Computed values

DFT-r2SCAN gives the V₂O₅(001) surface in Pnma a surface IP of 9.12 eV.
DFT-r2SCAN gives La2PdSn6 in Amm2 a 450 nm reflectance of 52 %, a 550 nm reflectance of 55 %, a 633 nm reflectance of 58 % and a 650 nm reflectance of 59 %.
a dielectric-dependent hybrid + SOC predicts that LaSc0.25Lu0.75O3/SrSnO3 on SrSnO3(001) (remark: this method failed a lab check: barrier for electrons) has a conduction band offset Ec(SrSnO₃) − Ec(LaSc₀.₂₅Lu₀.₇₅O₃) of -3.112 eV.
DFT-r2SCAN gives Ga₄RhGd₂Ge₂ in I4/mmm an absolute value of the nuclear quadrupole coupling constant of germanium of 9.76 MHz and a max. NQR freq. (Ge) of 1.62 MHz.
DFT-r2SCAN predicts that MgCO3 in Pnma has an elastic constant C11 of 155 GPa, an elastic constant C12 of 59.0 GPa, an elastic constant C13 of 80.9 GPa, an elastic constant C22 of 210 GPa, an elastic constant C23 of 92.3 GPa and an elastic constant C33 of 191 GPa.
r2SCAN+rVV10 predicts that MgCaGeO₄ in Pnma has a cell volume per atom of 12.7 Å3/atom.
When ZrO2 (baddeleyite, P21/c) is measured, the size of the birefringence is 0.07 (greatest minus least index). When ZrO2 (phase not stated) is measured, the electronic permittivity is 4.84 and the refractive index is 2.1 (at 633 nm). DFT-r2SCAN gives antipolar orthorhombic ZrO₂ a high-frequency dielectric constant ε∞ of 4.88, an ε_ionic of 15.8, a RI of 2.21, a n_max − n_min of 0.077, a R (below Eg) of 0.142 and an αe of 4.77 Å³ per formula unit.
vdW-DF2 predicts that CoMo in P4/mmm has a lowest optical phonon frequency at Γ (imaginary shown as negative) of 151.2 cm-1.